According to hybrid DFT (HSE06), Rb2LiUBr6 (Fm-3m) has a max. abs. magnetic moment per U atom (within atomic spheres) of 2.77 μB. At the DFT (r2SCAN) level, ErAs(001)/GaAs(001) interface with As termination and C substituted for As (0.78×10¹⁴ per cm²) (remark: an idealized interface; this method failed its lab check on Si and Ge) shows a segregation energy E_seg from the GaAs interior of -0.20 eV and a segregation energy E_seg from the ErAs interior of -1.04 eV. At the r²SCAN+rVV10 level, RaBrCl (Pnma) shows an E_f of -2.78 eV per atom. According to hybrid DFT (HSE06), W2CrTe4Se2 (P3m1) (spins alternating (0001) planes) has a magnetic moment per atom of 0.00 μB/atom. According to hybrid DFT (HSE06), a Pr_Cd center in MgCd7O8 (P3m1) (site 3d at 0.5 0.5 0.99) (remark: 4f levels left out) has an ε(+/0) − Ev of 1.44 eV and an Ec − ε(+/0) of 0.02 eV. At the r²SCAN+rVV10 level, a-HfOxNy (O:N = 52:48) (remark: a learned potential made the glass) shows a material density of 10.1 g/cc. According to hybrid DFT (HSE06), NaInAs2O7 (C2/c) has a computed Eg^dir of 4.63 eV and a computed band gap with SOC of 4.63 eV. At the r²SCAN+rVV10 with HSE06 band edges level, Fm-3m NaCl(100) on Amm2 BaTiO3(100), fit 3 shows a valence band offset (NaCl relative to BaTiO3) of -0.315 eV and a conduction band offset (NaCl relative to BaTiO3) of 2.86 eV. At the DFT (PBEsol) level, open-framework Si (Si24) (Cmcm) (+1% biaxial strain in the (010) plane) (remark: without LO-TO splitting) shows a highest optical phonon frequency at Γ of 519 cm^-1. Measurements on unstrained Si (Fd-3m) find a highest zone-centre phonon of 523 cm⁻¹ (298 K, Raman scattering). According to DFT (r2SCAN), a-Ca0.6Al0.2Ga0.2 (remark: a learned potential made the glass) has a Kubo–Greenwood ρdc at room temperature of 282 uOhm cm. At the DFT (r2SCAN) level, Cd4SeS3 (Pmn2_1) shows a slope of the VB edge energy vs. temperature at room temperature in a fixed cell of 0.18 meV/K, a VBM ZPR (fixed lattice) of 47 meV and a phonon-induced shift of the valence band top at room temperature in a fixed cell of 84 meV. According to DFT (r2SCAN), RbPuP2S7 (P2_1/c) has a Pu-projected spin moment magnitude from a calculation with spin-orbit coupling of 4.63 μB and a net spin magnetic moment including spin–orbit interaction of 4.86 μB per formula unit. At the DFT (r2SCAN) level, the (1 0 -1) surface plane of Si2O3S2 (C2/c) shows a surface energy of 1.01 J/m2. At the PET-OMat-S (machine-learned potential) level, Sr6GeN2 (C2/m) shows a G_VRH of 16.33 GPa, an E_VRH of 41.34 GPa, a polycrystalline Poisson's ratio ν (Hill average) of 0.266, a longitudinal sound speed in the polycrystalline material of 3.764 km s⁻¹, a polycrystalline transverse sound velocity of 2.126 km s⁻¹ and a ΘD (elastic) of 221.8 K. At the r²SCAN+rVV10 level, C17H18O3 (P-1) shows a C11 of 20.0 GPa, a C12 of 8.1 GPa, a C13 of 10.3 GPa, a C22 of 18.6 GPa, a C23 of 11.5 GPa and a C33 of 31.7 GPa. According to r²SCAN + spin-orbit coupling, YMgInS4 (Imma) (remark: The undoped crystal's own electrons and holes change the coefficient by 10 μV/K or more up to 10¹⁸ per cm³ at 900 K, and the second set's often at heavier doping and lower temperature too. Those values hang on the gap, and on giving electrons and holes the same relaxation time. r2SCAN usually makes a gap too narrow. HSE06 gives these bands a gap of 1.69 eV) has an intrinsic electrical conductivity in the a direction divided by the relaxation time at 600 K of 6.1e-05 ×10¹⁸ per Ω m s, an intrinsic electrical conductivity in the a direction divided by the relaxation time at 900 K of 0.0056 ×10¹⁸ per Ω m s, an intrinsic b-axis conductivity per unit relaxation time (σb/τ) at T = 600 K of 5.4e-05 ×10¹⁸ per Ω m s, an intrinsic b-axis conductivity per unit relaxation time (σb/τ) at T = 900 K of 0.0048 ×10¹⁸ per Ω m s, an intrinsic c-axis conductivity per unit relaxation time (σc/τ) at T = 600 K of 5.7e-05 ×10¹⁸ per Ω m s and an intrinsic c-axis conductivity per unit relaxation time (σc/τ) at T = 900 K of 0.0051 ×10¹⁸ per Ω m s.